r2SCAN meta-GGA gives Co<sub>4</sub>RhPd [F-43m] an interband part of Im ε(ω) at a photon energy of 0.5 eV of 74, an interband part of Im ε(ω) at a photon energy of 0.75 eV of 32, an interband part of Im ε(ω) at a photon energy of 1 eV of 29, an interband part of Im ε(ω) at a photon energy of 1.25 eV of 25, an interband part of Im ε(ω) at a photon energy of 1.5 eV of 24 and an interband part of Im ε(ω) at a photon energy of 2 eV of 24.